Ni2Al2Si [Pmmn]
functional: DFT-r2SCAN
CIELAB lightness L*: 68
a* (CIELAB colour): -2
CIELAB b*: -6
colour coordinate C* (CIELAB): 6

BiAlO3 [Pmc2_1, no. 26]
functional: DFT-r2SCAN
C44: 33.7 GPa
C55: 90.7 GPa
C66: 126 GPa